Simulation summary

r2SCAN+rVV10 run on hexagonal SrPd5(11-21)/tetragonal La2O2Te(101) finished: minimum interfacial distance = 2.42 Å, interfacial dipole shift = 2.26 eV
r2SCAN+rVV10 run on cubic TmAu(110)/ferroelectric orthorhombic HfO2(110) finished: minimum interfacial distance = 2.12 Å, interfacial dipole shift = 0.79 eV